Computed values

With r2SCAN, we obtain for Ta6Nb3Mo (P21/m) a cell volume of 355.4 Å³ and a number of atoms in the cell of 20.

Calculations on (PH3Cl2)(BrCl) (Cm) with r2SCAN+D3 yield a cell volume (16 atoms) of 307.0 Å³.

With PET-MAD-S 1.6 (machine-learned potential), we obtain for Nb2W5 (R-3m) a unit cell volume (hexagonal axes) of 347.3 Å³, a number of atoms in the cell of 21 and a volume per atom of 16.54 Å³.

Calculations on Li5Fe2Ir2O10 (C2) with PBE+U yield a cell volume of 380.4 Å³ and a number of formula units Z of 2.

Calculations on CuFeAu2O6 (C2/c) with r2SCAN+U yield a conventional cell volume (Z = 4) of 464.0 Å³.

With SCAN, we obtain for TaC2 (P6/mmm) a cell volume V of 27.34 Å³ and a number of atoms in the cell of 3.

Calculations on tetragonal hafnium oxide with PBE yield a unit cell volume (Z = 2) of 67.72 Å³.

Calculations on RbTlSn2Se6 (P1) with r2SCAN yield a unit cell volume of 330.6 Å³, a number of atoms in the cell of 10 and a volume per atom of 33.06 Å³.

With r2SCAN+D3(BJ)-ATM, we obtain for gamma-germanium nitride (Fd-3m) a unit-cell volume of 551.0 Å³, a number of formula units Z of 8 and a volume per atom of 9.840 Å³.

With PBE, we obtain for GdHS (P-6m2) a unit-cell volume (Z = 1) of 47.19 Å³ and a volume per atom of 15.73 Å³.

With r2SCAN, we obtain for Ni3Zn (Pm-3m) a unit cell volume (4 atoms) of 44.08 Å³.

With r2SCAN+D4, we obtain for copper monotelluride (P3m1) a cell volume (14 atoms) of 332.4 Å³.

Calculations on Hf2Mn (I4/mmm) with r2SCAN yield a volume of the unit cell of 106.9 Å³, a number of atoms in the cell of 6 and a volume per atom of 17.81 Å³.

Calculations on Pt2S3Se (P3m1) with LDA yield a cell volume V of 104.1 Å³, a number of formula units Z of 1 and a volume per atom of 17.36 Å³.

With MS1, we obtain for Hg5Se2Te3 (R3m) a cell volume (hexagonal axes) of 976.6 Å³, a number of formula units Z of 3 and a volume per atom of 32.55 Å³.

Calculations on Sr2AuBi (Fm-3m) with PBEsol+D3 yield a cell volume of 476.9 Å³ and a number of formula units Z of 4.